First-principles data

VFeB6 (space group Pmn2_1), dilute limit of Cu doping by r2SCAN -> E_sol(Cu) 1.26 eV, enthalpy of solution of Cu at saturation 1.26 eV, V(cell with one Cu solute) − V(pristine cell) 1.5 Å³, heat of solution at saturation minus that from the element 0.00 eV
VW4 (space group I4/m), dilute Cu solute by r2SCAN -> E_sol(Cu) 1.86 eV, enthalpy of solution of Cu at saturation 1.86 eV, V(cell with one Cu solute) − V(pristine cell) -3.0 Å³, heat of solution at saturation minus that from the element 0.00 eV